First-principles data

We ran r²SCAN on BePt4S5 (P42/m) and found that its magnetic moment is 0.00 μB per formula unit.
When Cs3Pa3US8 (R-3m) is calculated with r2SCAN+rVV10, the magnetic moment is 0.00 μB per formula unit.
We ran r2SCAN+D4 on AsSI (P21/c) and found that its magnetic moment is 0.00 μB per formula unit.
When C30H16N9 (P-1) is calculated with r²SCAN (remark: another spin order may be lower), the magnetic moment is 1.00 μB per formula unit.
We ran r²SCAN on Ac3Cu2Se2 (R-3m) and found that its magnetic moment is 0.00 μB per formula unit.
When NaGeB3 (Amm2) is calculated with r²SCAN, the magnetic moment is 0.00 μB per formula unit.
When CaLa4Mo2O12 (C2/m) is calculated with r2SCAN+U, the magnetic moment is 0.00 μB per formula unit.
We ran r2SCAN+rVV10 on Bi6GeTe9I2 (P-3m1) and found that its magnetic moment is 0.00 μB per formula unit.
We ran PBE+U on Co4SiO7 (P63) (remark: another spin order may be lower) and found that its magnetic moment is 9.0 μB per formula unit.
We ran GGA-PBEsol on FeB (I41/amd) and found that its magnetic moment is 1.31 μB per formula unit.
When Au2Sn4P3 (R-3m) is calculated with r²SCAN, the magnetic moment is 0.00 μB per formula unit.
We ran GGA-PBE on CsAlS2 (C2/c) and found that its magnetic moment is 0.00 μB per formula unit.